Calculated properties

Q: What does r²SCAN+rVV10 give for non-crystalline (TiO$_2$)$_{0.788}$(ZnO)$_{0.176}$(Ta$_2$O$_5$)$_{0.036}$ (remark: a learned potential made the glass)?
A: The dielectric constant (electronic part) is 5.39 and the ε(0) is 30.9.

Q: What does r²SCAN+rVV10 give for non-crystalline Si$_{0.8}$B$_{0.2}$O$_{0.438}$N$_{0.975}$ (remark: a learned potential made the glass)?
A: The dielectric constant (electronic part) is 3.48 and the ε(0) is 6.82.

Q: What does r²SCAN+rVV10 give for amorphous Bi39Ta37Zr24 oxide (remark: a learned potential made the glass)?
A: The dielectric constant (electronic part) is 4.89 and the ε(0) is 30.2.

Task: estimate the r²SCAN+rVV10 result for non-crystalline SiO$_2$–GeO$_2$ (95 mol% SiO$_2$, 5 mol% GeO$_2$) (remark: a learned potential made the glass; the cells have voids).
Answer: dielectric constant (electronic part) 2.13 and ε(0) 3.72